First-principles data

Mn2P3 (C2/m, monoclinic) / r2SCAN / partial DOS of Mn 3d states at E_F per eV and Mn atom 0.42 / partial DOS of P 3p states at E_F per eV and P atom 0.086
CaNiO3(100) surface (I4/mcm, tetragonal), 10.1 Å thick film / HSE06 (remark: doubtful) / work function φ 5.77 eV
Hf2Si (I4/mcm, tetragonal), dilute Ta impurity / r2SCAN (remark: it replaces Hf) / enthalpy of dissolution per solute atom at saturation 0.11 eV / volume difference relative to the pure host -4.9 Å³ per solute atom
Al2Cu2S2SeTe (P1, triclinic) / vdW-DF-cx / calculated direct gap E_g,dir 1.126 eV
Al2BN4Sc (R3m, rhombohedral) / CAM-B3LYP / calculated direct gap E_g,dir 7.900 eV
AsO4Sc (Cmcm, orthorhombic), at a temperature of 600 K / r2SCAN / κ_ph ∥ a 6.3 W m⁻¹ K⁻¹ / lattice thermal conductivity along the b axis 4.0 W m⁻¹ K⁻¹ / κ_lat (c axis) 5.7 W m⁻¹ K⁻¹
PS4Y (I4_1/acd, tetragonal), F_S, at (0.09, 0.11, 0.0), Wyckoff 32g, synthesis conditions most conducive to this defect / r2SCAN with HSE06 band edges / formation energy at the VBM for charge state +1 -0.34 eV / formation energy at the VBM for charge state 0 1.63 eV / formation energy at the VBM for charge state -1 3.15 eV
LiMgPdSn(331) surface (F-43m, cubic) / r2SCAN / surface energy per unit area 0.93 J/m²
AlCOSc (P6_3mc, hexagonal), V_Sc / r2SCAN with HSE06 band edges (remark: further charges may be stable) / full width at half maximum of the emission band at 300 K for electron capture at charge +3 0.48 eV
Ge13Se65Te22 glass / r2SCAN+rVV10 (remark: a learned potential made the glass; its conductivities tend to be high) / Cahill-Pohl minimum thermal conductivity at 300 K 0.23 W m⁻¹ K⁻¹ / Cahill–Pohl κ_min in the high-temperature limit 0.23 W m⁻¹ K⁻¹ / longitudinal acoustic velocity 2.03 km s⁻¹ / shear sound velocity 1.08 km s⁻¹
Ca2Sb2Sr (P-3m1, trigonal) / diffusion Monte Carlo on cohesion (with LDA's fixed nodes) / atomisation energy per atom calculated with diffusion QMC 3.34 eV atom⁻¹
Ag2AlO4Sc (P-3m1, trigonal) / r2SCAN / effective mass of holes in the a–b plane 1.0 m_0 / m_h* (∥ c) 1.6 m_0
Mg2NiNb2O8 (C2/c) / r2SCAN+U / rigidity modulus 71.9 GPa / Young's modulus of elasticity 187 GPa / Poisson ratio 0.30 / theoretical density 4.92 g/cm3 / B 155 GPa / universal anisotropy 0.19
Ag3Cl6Y (R-3, rhombohedral) / HSE06 / calculated direct gap E_g^dir 4.57 eV / calculated band gap including spin-orbit coupling 4.40 eV
Cl6Na2NpRb (R3, rhombohedral) / r2SCAN+U / neptunium site moment 3.71 Bohr magnetons
AsCs3 (P6_3cm, hexagonal) / r2SCAN+rVV10 shifted to the HSE06 gap / calculated absorption onset energy minus bandgap 0.57 eV / lowest photon energy with direct absorption coefficient α_dir ≥ 10 μm⁻¹ 1.59 eV / absorption coefficient at 589 nm from direct transitions 19 per μm / theoretical maximum power conversion efficiency of a 0.5 μm thick solar cell from direct absorption 16.0 %
Ga2S2Te (Cc, monoclinic) / B1WC / calculated band gap E_g 2.68 eV
In5Mg8Zn (I-4, tetragonal) / r2SCAN / minimum Mg–Zn interatomic distance 2.69 Å / minimum Mg–In interatomic distance 2.90 Å
Al4Ge6La3 (P-3m1, trigonal) / r2SCAN / partial DOS of La 5d states at E_F per eV and La atom 0.55 / partial DOS of La 4f states at E_F per eV and La atom 0.13 / partial DOS of Al 3p states at E_F per eV and Al atom 0.17 / partial DOS of Ge 4s states at E_F per eV and Ge atom 0.059 / partial DOS of Ge 4p states at E_F per eV and Ge atom 0.15
AgCsHfTe3 (P2_1/m, monoclinic), V_Cs, growth conditions giving the lowest defect formation energy / r2SCAN+rVV10 with HSE06 band edges / formation energy at the VBM for charge state 0 0.39 eV / formation energy at the VBM for charge state -1 0.42 eV
Cl4GaNa (P2_12_12_1, orthorhombic) / r2SCAN+rVV10 / absolute value of the nuclear quadrupole coupling constant of gallium 5.17 MHz / highest pure quadrupole resonance frequency of gallium 2.69 MHz
luzonite AsCu3S4, Te_As, 1/5 substitution / r2SCAN / energy of substitution 1.32 eV
InLuO3 (Ia-3, cubic), random substitutional alloy / r2SCAN / ΔE_f -2.83 eV atom⁻¹
Bi2In2Se3Te3 (R3m, rhombohedral) / rev-vdW-DF2 / V/N 30.1 Å3/atom